Li2Sr3B26 (Cmmm) was studied in r2SCANh, where its calculated band gap equals 0.90 eV. CeMnNi4 (F-43m) was studied in r2SCAN, where its ε2 at 0.5 eV excluding the intraband (Drude) term equals 60, its ε2 at 0.75 eV excluding the intraband (Drude) term equals 58, its ε2 at 1 eV excluding the intraband (Drude) term equals 56, its ε2 at 1.25 eV excluding the intraband (Drude) term equals 49, its ε2 at 1.5 eV excluding the intraband (Drude) term equals 38 and its ε2 at 2 eV excluding the intraband (Drude) term equals 28. Within r2SCAN+rVV10 with HSE06 band edges, the K2PtCl4 (201)/Cs2S (101) interface is found to have a valence-band edge of K2PtCl4 above that of Cs2S of -2.09 eV and a conduction-band edge of K2PtCl4 above that of Cs2S of -2.23 eV. AgBi2SnSe4 (P2/m) was studied in r2SCAN+rVV10, where its g(EF) equals 0.31 per eV per atom. Within HSE06, Ba2La4Al3Ti2WO18 (P-3) is found to have a calculated min. direct gap of 1.27 eV, a D_calc of 6.91 g/cc and a signed distance to the hull of all other phases (positive above) of 96 meV atom⁻¹. FePSe (P21/c) was studied in r2SCAN shifted to the HSE06 gap, where its calculated absorption onset energy minus bandgap equals 0.26 eV, its direct absorption onset at α = 10 μm⁻¹ equals 1.40 eV, its absorption coefficient at 589 nm from direct transitions equals 17 per μm and its ideal solar cell efficiency for a 0.5 μm thick absorber with direct absorption only equals 23.7 %. Within HSE06, LiGaSn (Fmmm) is found to have a calculated band gap of 0.00 eV. Na2CrO4 (Cmcm) was studied in r2SCAN, where its pressure coefficient of the band gap dE_g/dP equals -2.8 meV/GPa, its calculated volumetric deformation potential of the energy gap equals 0.12 eV, its calculated rate of change of the minimum vertical gap with the natural logarithm of volume equals 0.12 eV and its incompressibility K equals 43.7 GPa. monolayer PtTeS stacked on monolayer HfSeS was studied in r2SCAN+rVV10 with HSE06 band edges, where its conduction-band edge of PtTeS above that of HfSeS equals -0.509 eV. Within r2SCAN, Hg3S2Se (C2/c) is found to have an atomic volume of 27.0 Å³ per atom. C24H32CuN8O4S2 (P-1) was studied in r2SCAN+rVV10, where its electron effective mass me* along the a direction equals 35 m0. Within PET-OMat-S (machine-learned potential), Mn5Hg2S6Se (Imm2) (remark: not the ground state; without LO-TO splitting) is found to have a highest phonon wavenumber at q = 0 (without LO–TO splitting) of 280 1/cm.